Computed values

## amorphous InZnHfOx (In:Zn:Hf = 38:34:28)
r2SCAN+rVV10 results
remark: a learned potential made the glass
vibrational contribution to the entropy at 300 K: 2.72 k_B per atom
E_ZPE: 60.7 meV/atom

## SnAu (Pnma, orthorhombic)
DFT-r2SCAN results
isochoric heat capacity CV at T = 50 K: 32.4 J/(mol K)
isochoric heat capacity CV at T = 100 K: 44.0 J/(mol K)
isochoric heat capacity CV at T = 200 K: 48.4 J/(mol K)
isochoric heat capacity CV at T = 298 K: 49.2 J/(mol K)
isochoric heat capacity CV at T = 600 K: 49.8 J/(mol K)
isochoric heat capacity CV at T = 1000 K: 49.8 J/(mol K)
measured: SnAu (P63/mmc): heat capacity = 49.41 J/(mol K) (298 K)

## ScTi5 (C2/c)
DFT-r2SCAN results
distance to the convex hull: 67 meV/atom
energy of cohesion: 4.51 eV atom⁻¹
DOS(EF): 0.78 per eV per atom
Sommerfeld parameter γ from the bare DOS at EF: 11.04 mJ/(mol K²)
crystal density: 4.36 g/cm3

## Ga4CO4 (Cmc21, orthorhombic)
DFT-r2SCAN results
S_vib(50 K): 9.9 J/(mol K)
S_vib(100 K): 40.5 J/(mol K)
S_vib(200 K): 108.0 J/(mol K)
S_vib(298 K): 166.5 J/(mol K)
S_vib(600 K): 297.0 J/(mol K)
S_vib(1000 K): 405.0 J/(mol K)